With SCAN, we obtain for IrPtO<sub>2</sub> (space group R-3m) a volume of the unit cell (hexagonal axes, Z = 3) of 147.1 Å³ and a volume per atom of 12.26 Å³.
With HSE06, we obtain for SnGeO<sub>4</sub> (space group I-4m2) a conventional cell volume of 143.2 Å³ and a number of formula units Z of 2.